{"formula": "BaAg2SiTe2Se2", "sg": "C2, No. 5", "xc": "HSE06 + SOC", "undoped conductivity over relaxation time (600 K) [×10¹⁸ per Ω m s]": 0.00031, "undoped conductivity over relaxation time (900 K) [×10¹⁸ per Ω m s]": 0.011}
{"formula": "ZnTcF6", "sg": "P-31c, No. 163", "xc": "r²SCAN", "nearest neighbours (Tc–F) [Å]": 1.94, "nearest neighbours (Zn–F) [Å]": 2.02}
{"formula": "Rb3Np2ZrS6", "sg": "C2/m", "xc": "r2SCAN+rVV10", "largest spin moment within a sphere [μB]": 3.67}
{"formula": "Zr3TiSn", "sg": "P21/c, No. 14", "xc": "r²SCAN", "sizes of spin moments (with spin-orbit coupling, Ti) [μB]": 0.91}
{"formula": "ZnInPSe", "sg": "R3m", "xc": "TASK", "calculated band gap [eV]": 2.19}
{"formula": "Ta2CSeTe", "case": "2D sheet", "xc": "LDA", "remark": "doubtful", "work function [eV]": 5.26}
{"formula": "YPd2Ag", "sg": "Fm-3m, No. 225", "xc": "r²SCAN", "formation energy [eV/atom]": -0.63}
{"formula": "KDyMo2O8", "sg": "Pbcn, No. 60", "xc": "r²SCAN", "remark": "4f levels left out", "energy above hull [meV/atom]": 0.0, "density [g/cm³]": 4.67}
{"formula": "TlBi2O4Cl", "sg": "P4/mmm, No. 123", "xc": "r²SCAN", "quadrupole coupling size (O) [MHz]": 2.13, "highest NQR line (O) [MHz]": 0.585}
{"formula": "V3WC4", "sg": "P4/mmm, No. 123", "xc": "HSE", "formation energy [eV/atom]": -0.35}
{"formula": "HfZrPtCu", "sg": "Amm2", "xc": "r²SCAN", "field gradient Vzz (Zr) [×10²¹ V/m²]": -4.06, "field gradient's asymmetry (Zr)": 0.50}
{"formula": "Ca6YSe8", "sg": "Fm-3m", "xc": "r2SCAN+rVV10", "formation energy [eV/atom]": -2.15}